DFT results

LaSeF(10-14) covered by ScSb(100), lattice match 2 by r²SCAN+rVV10 → shortest film–substrate distance 2.13 Å, interfacial dipole shift 0.884 eV
HfW2TiSi4 [Pm] by PBEsol → elastic Debye temperature θ<sub>D</sub> 441.0 K
Ni2Se [Cmcm], +1% uniaxial strain along [001] by r²SCAN+rVV10 → calculated energy band gap 0.0 eV
Sc<sub>4</sub>HfNi<sub>5</sub> [No. 123] by MACE-MPA-0 (machine-learned potential) → cell volume per atom 16 Å3/atom
Mn4ZnInN2 [P-6m2] by r2SCAN → principal EFG component V<sub>zz</sub> at the Zn site -6.25 ×10²¹ V/m², Zn quadrupolar asymmetry parameter η<sub>Q</sub> 0.03, modulus of the zinc nuclear quadrupole coupling e²Qq/h 18.4 MHz, frequency of the uppermost Zn NQR line 5.53 MHz, principal EFG component V<sub>zz</sub> at the In site -14.5 ×10²¹ V/m², In quadrupolar asymmetry parameter η<sub>Q</sub> 0.00
ordered Hf<sub>0.5</sub>Zr<sub>0.5</sub>O<sub>2</sub> [No. 4], oxygen self-interstitial (O<sub>i</sub>), at the allowed chemical potentials that minimize its formation energy by r²SCAN with HSE06 band edges → formation energy with the Fermi level at midgap 1.36 eV
Hf4AuZn3 [Pmm2] by r2SCAN → imaginary part of the interband dielectric function at 3 eV 8.6, imaginary part of the interband dielectric function at 5 eV 8.2
Mg<sub>2</sub>SnS<sub>4</sub> [No. 62], magnesium antisite on the tin site (Mg<sub>Sn</sub>) by r²SCAN with HSE06 band edges (remark: further charges may be stable) → zero-phonon energy for electron capture at a centre of charge +2 1.85 eV, classical barrier for electron capture by multiphonon emission at a center of charge +2 0.03 eV